Computed values

With rev-vdW-DF2, we obtain for WCrO6 in Amm2 a volume of the unit cell of 217.3 Å³ and a number of atoms in the cell of 16.

Calculations on Ru4Bi7Pb in Cm with HISS yield a unit cell volume (Z = 2) of 559.3 Å³.

Calculations on Ti4V5 in I4/mmm with PET-OMat-S (machine-learned potential) yield a unit cell volume of 271.9 Å³ and a number of atoms in the cell of 18.

With PBE, we obtain for HoNi4B in P6/mmm a unit cell volume (12 atoms) of 147.2 Å³ and a volume per atom of 12.27 Å³.

Calculations on Ba₄MgZnIr₂O₁₂ in #11 with r²SCAN yield a unit cell volume of 550.0 Å³, a number of formula units Z of 2 and a volume per atom of 13.75 Å³.

Calculations on Ca₂ThI₆ in #11 with r2SCAN+rVV10 yield a volume of the conventional unit cell (18 atoms) of 704.7 Å³.

With r²SCAN, we obtain for Li₂Ba₃Zr(PO₄)₄ in #2 a cell volume (Z = 1) of 378.6 Å³.

With PET-OMAD-S (machine-learned potential), we obtain for Li₂BeGeSe₄ in #82 a volume of the unit cell (Z = 2) of 340.4 Å³.

With PBEsol, we obtain for CaAuSb in #186 a cell volume V (Z = 2) of 142.3 Å³ and a volume per atom of 23.72 Å³.

Calculations on α-Li₃AlH₆ with HSE06 yield a unit cell volume (hexagonal axes) of 517.8 Å³ and a number of atoms in the cell of 60.

With r²SCAN, we obtain for Yb₂Hg in #62 a cell volume V (12 atoms) of 338.2 Å³.

Calculations on RbICl in #63 with MACE-MPA-0 (machine-learned potential) yield a cell volume (Z = 8) of 1173 Å³ and a volume per atom of 48.86 Å³.

With SevenNet-l3i5 (machine-learned potential), we obtain for In2Al3As5 in I-4m2 a volume of the conventional unit cell of 519.8 Å³, a number of formula units Z of 2 and a volume per atom of 25.99 Å³.

Calculations on PdPtAs in #189 with r²SCAN yield a unit-cell volume (Z = 3) of 144.3 Å³.

With PET-MAD-S 1.6 (machine-learned potential), we obtain for TaNbP₂ in #156 a volume of the conventional unit cell of 78.36 Å³, a number of formula units Z of 1 and a volume per atom of 19.59 Å³.

Calculations on SnIF in #62 with r2SCAN+rVV10 yield a unit cell volume of 322.9 Å³, a number of atoms in the cell of 12 and a volume per atom of 26.91 Å³.

Calculations on Ba₂SrMn₂O₈ in #166 with HISS yield a volume of the unit cell (hexagonal axes, 39 atoms) of 580.9 Å³.

Calculations on PbHg2ZnTe4 in P3m1 with HSE06 yield a cell volume (Z = 1) of 290.7 Å³.

Calculations on alpha-quartz GeO₂ in #154 with rigid-ion Morse (force field) yield a unit cell volume of 149.6 Å³ and a number of atoms in the cell of 9.

With BLYP, we obtain for SbBa₃ in #225 a volume of the conventional unit cell (Z = 4) of 739.3 Å³.

Calculations on MgSbS2Br in C2/m with mBEEF yield a unit cell volume of 492.2 Å³ and a number of atoms in the cell of 20.

With PBEsol, we obtain for Sc2ZnS4 in Fd-3m a conventional cell volume of 1125 Å³, a number of atoms in the cell of 56 and a volume per atom of 20.10 Å³.

Calculations on half-Heusler NbRuSb in #216 with PET-OMat-S+D3(BJ) (machine-learned potential) yield a unit cell volume (Z = 4) of 230.8 Å³.

Calculations on Gd₂MoO₂ in #139 with PBEsol yield a cell volume V (10 atoms) of 190.1 Å³ and a volume per atom of 19.01 Å³.